Q: What does DFT (r2SCAN) give for BCCrV (Cmcm)?
A: The unit cell volume is 137.9 Å³ and the number of atoms in the cell is 16.

Q: What does hybrid DFT (HSE06) give for CuFSrTe (P4/nmm)?
A: The unit cell volume is 167.8 Å³ and the number of formula units Z is 2.